First-principles data

PBEsol+DMFT predicts that ZrNiRh$_{2}$ (space group Pmmm, no. 47) has a largest lasting moment of a d shell in the paramagnet of 0.213 μB, a largest instantaneous moment of a d shell of 1.217 μB and a mass enhancement of the quasiparticles of 1.398.

r2SCAN+rVV10 predicts that NiCoP$_{2}$S$_{6}$ (space group C2, no. 5) has a hole mass (along b) of 1.5 m_e, a hole mass (at 17° from the normal to the bc plane) of 3.6 m_e and a hole mass (at 17° from c) of 8.2 m_e.

r2SCAN with HSE06 band edges predicts that Zr replacing Sc in Sr$_{3}$Sc$_{2}$O$_{6}$ (space group I4/mmm, no. 139) (Δμ at the growth limit of lowest defect ΔH$_{f}$) (remark: further charges may be stable) has a formation energy with Fermi level in mid gap of -1.34 eV.

GW (G0W0@HSE06) gives cinnabar-type mercury(II) selenide (shear strain of +3.6% between the [11-20] and [1-100] directions) an onset of strong absorption (10 per μm) of 2.898 eV, a reflectance at 589 nm of 29.99 %, a refractive index at 589 nm of 3.415, an extinction coefficient at 589 nm of 0.137, a refractive index at 193 nm of 1.467 and an extinction coefficient at 193 nm of 2.140. When unstrained HgSe (F-43m) is measured, the refractive index is 3.46 (at 589 nm).

r2SCAN+rVV10 predicts that AgIn5S8 (space group P-42m) (at 600 K) has a frequency below which heat is carried in 100 nm grains (50%) of 49 cm-1 and a frequency below which heat is carried in 100 nm grains (90%) of 96 cm-1.

r2SCAN meta-GGA gives La$_{8}$RhIr$_{5}$ (space group I-4, no. 82) a states at the Fermi level of 0.65 per eV per atom.

r2SCAN meta-GGA gives La$_{3}$Ge$_{3}$Si (space group Imm2, no. 44) a nearest neighbours (Ge–Si) of 2.42 Å, a nearest neighbours (Ge–Ge) of 2.61 Å, a nearest neighbours (La–Si) of 3.12 Å and a nearest neighbours (La–Ge) of 3.14 Å.

PET-OMat-S (machine-learned potential) predicts that Cs2ZrClBr5 (space group I4mm) has a shear modulus (Hill average) of 3.50 GPa, a Young's modulus (Hill average) of 9.07 GPa, an elastic constant C11 of 12.38 GPa, an elastic constant C12 of 4.14 GPa, an elastic constant C13 of 5.67 GPa and an elastic constant C33 of 11.14 GPa.

r2SCAN meta-GGA gives Mg$_{3}$HfZr$_{2}$Ni$_{6}$ (space group Immm, no. 71) a density of states within about 0.4 eV of the Fermi level of 0.696 states/eV per atom, a highest zone-centre vibration of the computed cell of 306.6 cm⁻¹ and an energy of mixing from MgZrNi2 and MgHfNi2 in the Fm-3m structure of 0.497 meV/atom.

HSE06 hybrid DFT gives Sn$_\text{i}$ diffusion in lanthanum sesquioxide (space group P-3m1, no. 164) (hexagonal, q=+4) a migration barrier (within the (0 0 1) plane) of 1.35 eV.

r2SCAN meta-GGA gives Ba$_{4}$GaO (space group Pmn2$_{1}$, no. 31) a quadrupole coupling size (O) of 1.26 MHz and a highest NQR line (O) of 0.347 MHz.

r2SCAN meta-GGA gives WMo$_{2}$ (space group Fmmm, no. 69) an absorption of a small sphere in water (400 to 700 nm) of 9.2 μm²/μm³ and an absorption of a small sphere in water (700 to 1350 nm) of 4.9 μm²/μm³.